With r2SCAN + SOC, we obtain for conduction electrons in monoclinic Y2Mo4O15 (P21/c) a peak thermoelectric power factor per relaxation time at room temperature of 2.9 ×10¹⁰ W/(m K² s) and a peak thermoelectric power factor per relaxation time at 600 K of 2.7 ×10¹⁰ W/(m K² s). Calculations on conduction electrons in rhombohedral As2Te2S (R-3m) with r2SCAN + SOC (remark: The undoped crystal's own electrons and holes change the coefficient by 10 μV/K or more up to 10¹⁸ per cm³ at 600 K and up to 10¹⁹ at 900 K, and the second set's often at heavier doping and lower temperature too. Those values hang on the gap, and on giving electrons and holes the same relaxation time. r2SCAN usually makes a gap too narrow. HSE06 gives these bands a gap of 0.81 eV) yield a maximum power factor divided by relaxation time at room temperature with a Seebeck coefficient magnitude of at least 100 μV/K of 6.7 ×10¹⁰ W/(m K² s). Calculations on conduction electrons in anticotunnite Li2O with HSE06 + SOC yield a peak thermoelectric power factor per relaxation time at room temperature of 3.6 ×10¹⁰ W/(m K² s), a peak thermoelectric power factor per relaxation time at 600 K of 10 ×10¹⁰ W/(m K² s) and a peak thermoelectric power factor per relaxation time at 900 K of 18 ×10¹⁰ W/(m K² s). Calculations on holes in Ag2HgGeTe2Se2 (C2) with HSE06 + SOC yield a peak thermoelectric power factor per relaxation time at room temperature of 9.7 ×10¹⁰ W/(m K² s), a peak thermoelectric power factor per relaxation time at 600 K of 29 ×10¹⁰ W/(m K² s) and a peak thermoelectric power factor per relaxation time at 900 K of 47 ×10¹⁰ W/(m K² s). With r2SCAN + SOC, we obtain for electrons in RbSn2Cl5 (I4/mcm) a maximum power factor divided by relaxation time at room temperature with a Seebeck coefficient magnitude of at least 100 μV/K of 7.5 ×10¹⁰ W/(m K² s). Calculations on conduction electrons in monoclinic KSe3 (C2) with HSE06 + SOC yield a maximum power factor divided by relaxation time at room temperature with a Seebeck coefficient magnitude of at least 100 μV/K of 11 ×10¹⁰ W/(m K² s). Calculations on conduction electrons in monoclinic Li2BeSiO4 (Pc) with r2SCAN + SOC yield a peak thermoelectric power factor per relaxation time at room temperature of 3.1 ×10¹⁰ W/(m K² s), a peak thermoelectric power factor per relaxation time at 600 K of 8.6 ×10¹⁰ W/(m K² s) and a peak thermoelectric power factor per relaxation time at 900 K of 16 ×10¹⁰ W/(m K² s). With HSE06 + SOC, we obtain for conduction electrons in monoclinic CaSn5Te6 (C2/m) a maximum power factor divided by relaxation time at room temperature with a Seebeck coefficient magnitude of at least 100 μV/K of 17 ×10¹⁰ W/(m K² s).